Simulation summary

At the r2SCAN level, SrZrTeO6 in No. 163 (T = 600 K) shows an a-axis phonon thermal conductivity κph of 3.0 W m-1 K-1, a lattice thermal conductivity κl in the b direction of 3.0 W m-1 K-1 and a lattice part of the thermal conductivity along c of 1.7 W m-1 K-1.
At the r2SCAN with HSE06 band edges level, a Ta atom occupying an In lattice site in zinc indium gallium oxide ZnInGaO4 in No. 160 (optimal growth conditions for forming the defect) (remark: further charges may be stable) shows an E_f(q = +2, EF = E_VBM) of -4.41 eV, an E_f(q = +1, EF = E_VBM) of -1.51 eV and an E_f(q = 0, EF = E_VBM) of 1.47 eV.